Computed values

| crystal | method | remark | log10 of the solute's D in cm²/s |
|---|---|---|---|
| Sb impurity in Ag at 410 °C and −1.5 GPa | PBEsol barriers and modes in the five-frequency model | positive pressure is hydrostatic tension | -14.40 |